- triclinic SrMgSn(PO4)2 in P-1, No. 2: r²SCAN electron effective mass at 5° from the a axis 0.88 m_e, electron effective mass m_e* (8° off the b-axis) 8.7 m_e, electron effective mass at 7° from the normal to the ab plane 28 m_e
- rhombohedral Na3Cd3ReO8 in R-3m, No. 166: r²SCAN electron effective mass in the ab plane 1.6 m_e, c-axis electron effective mass 2.6 m_e
- monoclinic Cs2AcNpSe4 in P2/m, No. 10: r²SCAN+rVV10 electron effective mass along b 0.41 m_e, electron effective mass at 7° from the a axis 0.48 m_e, electron effective mass at 7° from the normal to the ab plane 0.68 m_e
- CdPd2(PO4)2 in Fddd: r²SCAN effective electron mass in the a direction 0.86 m_e, c-axis electron effective mass 0.93 m_e, electron effective mass along b 1.1 m_e
- Ca5Y3Mn3Ti5O24 in P1: r²SCAN+U electron m* at 8° relative to [110] 1.2 m_e, electron m* at 10° relative to [1−10] 2.4 m_e, c-axis electron effective mass 12 m_e
- tetragonal silica (SiO2) in I4/mmm, No. 139: r²SCAN electron effective mass in the ab plane 0.65 m_e, c-axis electron effective mass 0.60 m_e [experimental value: SiO2 (amorphous): electron mass = 0.5 m_e (film, tunnelling effective mass, thermally grown thin oxide, Fowler-Nordheim tunnelling)]
- YFeTeO6 in P-31c: r²SCAN+U electron effective mass in the ab plane 13 m_e
- monoclinic CdTcO4I in C2/m, No. 12: r²SCAN electron effective mass along b 3.7 m_e, electron effective mass at 6° from the a axis 5.0 m_e, electron effective mass at 6° from the normal to the ab plane 9.8 m_e
- rhombohedral BiCr3(BO3)4 in R32, No. 155: r²SCAN+U electron effective mass in the ab plane 3.2 m_e, c-axis electron effective mass 4.2 m_e
- orthorhombic CaMg14VO16 in Pmmm, No. 47: r²SCAN+U electron effective mass along b 0.37 m_e, effective electron mass in the a direction 0.37 m_e, c-axis electron effective mass 0.38 m_e
- triclinic BaCdAs2O7 in P-1, No. 2: r²SCAN electron effective mass at 5° from the a axis 0.36 m_e, conduction-band effective mass 10° off the ac-plane normal 0.44 m_e, electron effective mass m_e* at 8° from c 0.47 m_e
- triclinic CsPTeO5 in P-1, No. 2: r²SCAN electron m* at 12° relative to [111] 1.3 m_e, electron m* at 7° relative to [11−1] 1.8 m_e, electron m* at 5° relative to [1−10] 6.3 m_e
- monoclinic Mg5NiO6 in C2/m, No. 12: r²SCAN+U electron effective mass at 2° from the a axis 24 m_e, electron effective mass along b 27 m_e
- monoclinic K2Y2PaSe6 in C2/m, No. 12: r²SCAN+rVV10 electron effective mass at 8° from the a axis 1.6 m_e, electron effective mass along b 1.8 m_e, electron effective mass at 8° from the normal to the ab plane 2.3 m_e
- monoclinic K2BeCl4 in P21/m, No. 11: r²SCAN+rVV10 electron m* at 9° relative to [10−1] 0.44 m_e, electron effective mass at 20° from the normal to the bc plane 0.46 m_e, electron effective mass along b 0.47 m_e
- monoclinic AgZn2WO6 in P21/c, No. 14: r²SCAN effective electron mass in the a direction 0.61 m_e, electron effective mass along b 3.1 m_e, out-of-plane (⊥ ab) electron effective mass m* 13 m_e